Simulation summary

CaMnGe (P-62m)
functional: r2SCAN meta-GGA
crystallographic density D_x: 4.42 g/cm³
formation energy with respect to competing phases: 101 meV/atom
cohesive energy: 3.58 eV per atom
electronic DOS g(E_F): 0.07 per eV per atom

Li₂F (No. 164)
functional: DFT (PBEsol)
formation energy per atom: -1.87 eV per atom

Ta₃VC₄ (No. 65)
functional: r2SCAN meta-GGA
B_0: 324 GPa

MoSTe, two-dimensional crystal, two layers, parallel, S over a hollow
functional: optB88-vdW
adhesion energy between the two layers: 0.455 J/m²

CaCeGa₄ (No. 191)
functional: r2SCAN meta-GGA
formation energy per atom: -0.67 eV per atom

O3-NaCoO₂
functional: DFT-LDA
volume per atom: 8.9 Å^3/atom

RbCdF₃ (No. 148)
functional: r2SCAN meta-GGA
crystallographic density D_x: 4.45 g/cm³
cohesive energy: 3.55 eV per atom
lab value: RbCdF3 (perovskite (cubic), Pm-3m): density = 4.971 g/cm³ (298 K, X-ray)

BeV₂O₆ (No. 96)
functional: PET-MAD corrected by r2SCAN, by heating in classical dynamics
lowest temperature at which the thermally averaged structure changes symmetry on heating in MD with a DFT-corrected force field: 75 K